Compound	Space group	System	Functional	Remark	Result
SeS(1 0 -1) surface	No. 1	terminated by a half layer of S, with S and Se beneath and, on the other side, terminated by a half layer of S, with Se beneath	r²SCAN+rVV10	-	mean surface energy 0.22 J/m²; mean tensile surface stress averaged over directions 0.3 N/m
ordered Hg0.5Zn0.5S	No. 31	-	DFT-PBEsol	doubtful	hole mass (harmonic mean over directions) 0.196 m_e
RbLiMnSe2 (rubidium lithium manganese selenide)	No. 119	-	DFT-HSE06	-	calculated least direct gap 3.47 eV
ordered AlP0.5Sb0.5	No. 160	+1.2% isotropic strain within the (0001) plane	DFT (LDA)	-	calculated smallest direct gap 0.420 eV
Fe-Ga compound FeGa2	No. 70	-	DFT-r2SCAN	-	calculated smallest direct gap 0.743 eV
Sr-Pd-In compound Sr2Pd4In3	No. 64	-	DFT-r2SCAN	-	reflectance (450 nm) 50 %; reflectance (550 nm) 58 %; reflectance (633 nm) 63 %; reflectance (650 nm) 64 %
double perovskite WNiCa2O6	-	-	r²SCAN+U	-	vibrational free energy (50 K) 65 meV/atom; vibrational free energy (100 K) 63 meV/atom; vibrational free energy (200 K) 55 meV/atom; vibrational free energy (298 K) 38 meV/atom; vibrational free energy (600 K) -48 meV/atom; vibrational free energy (1000 K) -219 meV/atom
CuYBaTe2Se	No. 63	V_Ba	r²SCAN+rVV10 with HSE06 band edges	-	transition level above valence band (0/-1) 0.03 eV; transition level below conduction band (0/-1) 1.24 eV; transition level above valence band (-1/-2) 0.12 eV; transition level below conduction band (-1/-2) 1.15 eV